r2SCAN run on Sc₃PtCu₂In₃ (space group P6̄2m, #189) finished: mean Bader basin volume V_Bader of Sc = 12.1 Å^3, mean Bader basin volume V_Bader of Pt = 24.4 Å^3, mean Bader basin volume V_Bader of Cu = 21.8 Å^3, mean Bader basin volume V_Bader of In = 22.4 Å^3
r2SCAN+U run on Cu₂FeAsO₆ (space group P1, #1) finished: density-of-states mass of conduction electrons = 14 m_0, NC (300 K) = 1.4e+21 cm^-3, E(next same-spin CB) − E(lowest CB) = 0.16 eV, valence-band hole effective mass = 5.7 m_0, hole DOS mass mdh = 6.5 m_0, Nv at 300 K = 4.2e+20 cm^-3
r2SCAN run on SrVO2(PO4) (space group P21/c), at 600 K finished: phonon thermal conductivity along the a axis = 1.1 W m⁻¹ K⁻¹, lattice thermal conductivity κl in the b direction = 1.5 W m⁻¹ K⁻¹, lattice thermal conductivity along [001] = 1.6 W m⁻¹ K⁻¹
r2SCAN+rVV10 run on CoAl(110)/CrB-type NbB(111) finished: reversible work per unit area to separate the interface into two free surfaces = 4.06 J/m^2, adhesion energy Wad (capped at twice the metal's surface energy) = 4.06 J/m^2, angle of contact = 59 deg, vertical distance across the interface = 1.68 Å
r2SCAN+rVV10 run on CaGa2Te4 (space group I-4) finished: density-of-states mass of conduction electrons = 0.45 m_0, NC (300 K) = 7.6e+18 cm^-3, spacing of the two lowest CBs = 0.21 eV, valence-band hole effective mass = 1.8 m_0, hole DOS mass mdh = 5.8 m_0, Nv at 300 K = 3.5e+20 cm^-3
r2SCAN run on Mg8Se7S (space group F-43m), (110) surface finished: γ_surf = 0.55 J/m^2
r2SCAN+rVV10 run on PaHSBr (space group R3m) finished: Pa spin moment magnitude (with SOC) = 0.67 μ_B, total spin moment (SOC included) = 0.94 μB per formula unit
SG4 run on LuIn₂S₄ (space group Imma, #74) finished: average DOS within approximately ±0.4 eV of the Fermi level = 0.337 states/eV per atom
r2SCAN+rVV10 run on Rb2LuScS4 (space group P-3m1) finished: electric field gradient (EFG) Vzz at rubidium nuclei = -8.91 ×10²¹ V/m², EFG asymmetry parameter η at the Rb site = 0.00, Rb NQCC (absolute value) = 28.8 MHz, max. NQR freq. (Rb) = 14.4 MHz, electric field gradient (EFG) Vzz at lutetium nuclei = 2.49 ×10²¹ V/m², EFG asymmetry parameter η at the Lu site = 0.00
HSE06 run on In₂GaP₂Sb (space group Cm, #8) finished: calculated Eg (direct) = 0.611 eV
PBEsol run on thallium bismuth telluride (space group R3m, #160) (remark: without LO-TO splitting) finished: ω_max(Γ) = 117 1/cm
r2SCAN0 run on RbFeSe₂ (space group C2/c, #15) finished: calculated band gap Eg = 3.14 eV
r2SCAN+rVV10 shifted to the HSE06 gap run on TlCuSe (space group P4/nmm, #129) finished: calculated blueshift of the absorption onset from the bandgap = 1.10 eV, direct absorption onset at α = 10 μm⁻¹ = 1.60 eV, absorption coefficient at 589 nm from direct transitions = 30 per μm, limiting efficiency of a 0.5-micrometre-thick solar cell based on the direct absorption spectrum = 3.5 %
r2SCAN run on FeTeS (space group Pmn2₁, #31) finished: 1D u_rms(Fe) at 298 K = 0.059 Å, 1D u_rms(Te) at 298 K = 0.059 Å, 1D u_rms(S) at 298 K = 0.065 Å
r2SCAN run on (101̄0) Sr₃Mg₂Cu₂P₄ surface (space group P3̄m1, #164), half a layer of Sr termination above MgCuP₂, from the bulk band edges (remark: The ionisation energy lies outside the usual range, so it may be wrong) finished: VBM depth below vacuum = 1.75 eV
r2SCAN run on Rh₂Al₅ (space group P6₃/mmc, #194), dilute limit of Ru doping (remark: it replaces Rh; with a chemical potential of -2.72 eV for the replaced atom) finished: heat of solution with respect to the pure elemental solute = -2.13 eV
PBEsol run on K₂LiIrBr₆ (space group P3̄m1, #164) finished: cell volume per atom = 29.0 Å³/atom
r2SCAN+rVV10 run on CdI2-type hafnium ditelluride finished: E_exf = 20.1 meV Å⁻²
r2SCAN run on Sr₆CuAu (space group P3̄1c, #163) finished: number of 3d electrons per copper atom in filled states = 9.9, DOS-weighted average of E − EF over occupied Cu 3d states = -3.07 eV, number of 5d electrons per gold atom in filled states = 9.9, DOS-weighted average of E − EF over occupied Au 5d states = -5.00 eV
r2SCAN+rVV10 shifted to the HSE06 gap run on Tl₂CeNdS₄ (space group P2/m, #10) finished: refractive index in the long-wavelength limit = 2.39, high-frequency relative permittivity = 5.72, n(589 nm) = 2.50, long-wavelength Δn = 0.010, optical birefringence at 589 nm = 0.007, direct absorption onset at α = 1 μm⁻¹ = 2.69 eV
r2SCAN run on Zn₂NiSi (space group P6₃/mmc, #194) finished: enthalpy of formation = -0.19 eV atom⁻¹
r2SCAN run on Li₈CeO₆ (space group R3̄, #148) finished: B/G ratio = 1.61, compressional wave velocity = 6.78 km/s, transverse sound velocity = 3.95 km/s, Debye-averaged speed of sound = 4.38 km/s, Debye temperature (ΘD) = 613 K, amorphous limit of the lattice thermal conductivity = 1.8 W m⁻¹ K⁻¹
r2SCAN run on Ba₃IrN₃ (space group P6₃/m, #176) finished: Bader partial charge averaged over Ba sites = 1.25 e, Bader partial charge averaged over Ir sites = 0.51 e, Bader partial charge averaged over N sites = -1.37 e
r2SCAN run on CaYZnAl (space group F4̄3m, #216) finished: C11 = 80.2 GPa, C12 = 37.4 GPa, C44 = 50.7 GPa
r2SCAN run on TiP-type zirconium monoarsenide finished: enthalpy of formation = -1.33 eV atom⁻¹
r2SCAN+rVV10 run on Y6Se5 (space group C2/m) finished: real part of the dielectric constant at a wavelength of 633 nm = -8.0, imaginary part of the dielectric function at 633 nm = 7.7
PBEsol run on Ba₂CaZn (space group Cmm2, #35) (remark: doubtful: it relaxed to a cell whose proportions differ from the given one's by over 8%) finished: calculated band gap Eg = 0.00 eV
r2SCAN+rVV10 with HSE06 band edges run on monolayer MoSSe (S side down) on W(110) (remark: the sheet didn't stay whole; this method failed a lab check: a barrier's change between two contacts, against spectra) finished: n-type Schottky barrier = 0.818 eV, p-type Schottky barrier = 1.13 eV
r2SCAN+rVV10 run on Fr₂NbBr₄Cl₂ (space group I4/mmm, #139) finished: Nb spin moment magnitude (with SOC) = 0.62 μ_B
r2SCAN run on TmHg (space group Pm-3m) finished: imaginary part of the interband dielectric function at 0.5 eV = 21, imaginary part of the interband dielectric function at 0.75 eV = 13, imaginary part of the interband dielectric function at 1 eV = 12, imaginary part of the interband dielectric function at 1.25 eV = 15, imaginary part of the interband dielectric function at 1.5 eV = 16, imaginary part of the interband dielectric function at 2 eV = 16
r2SCAN run on La(SeO₃)F (space group P1̄, #2) finished: r2SCAN band gap without spin-orbit coupling = 4.78 eV
r2SCAN run on Na2PbSnCl6 (space group R3) finished: crystal density = 3.386 g/cc, average nearest-neighbor distance = 2.729 Å, a = 7.294 Å, c lattice constant = 18.67 Å, average Pb-site bond length (6 nearest neighbors) = 2.928 Å